Computed values

With r²SCAN, we obtain for NbNi3Si2 [C2/m, no. 12] a states at the Fermi level per eV per atom of its element (Nb 4d) of 1.47, a states at the Fermi level per eV per atom of its element (Ni 3d) of 0.64 and a states at the Fermi level per eV per atom of its element (Si 3p) of 0.22.
Calculations on Mg4In5 [I4/mmm, no. 139] with r²SCAN yield a states at the Fermi level per eV per atom of its element (In 5s) of 0.097 and a states at the Fermi level per eV per atom of its element (In 5p) of 0.30.